Computed values

TaTi2Se6 in C2/m, on the lattice of TaSn2Se6 by PBEsol+DMFT -> coefficient of the T-linear term in the electronic heat capacity 22.851 mJ/(mol K²)
3R-niobium diselenide (NbSe2) by PBEsol+DMFT -> coefficient of the T-linear term in the electronic heat capacity 8.013 mJ/(mol K²) [measured: NbSe2 (P63/mmc): Sommerfeld coefficient 20.49 mJ/(mol K²)]
ReRhCoSi in F-43m, on the lattice of MnRhCoSi by PBEsol+DMFT -> coefficient of the T-linear term in the electronic heat capacity 25.928 mJ/(mol K²)
LaRhGe in P-6m2, on the lattice of LaNiGe by PBEsol+DMFT (remark: doubtful: the k-mesh, or the interpolation on it, may be too coarse) -> coefficient of the T-linear term in the electronic heat capacity 5.682 mJ/(mol K²)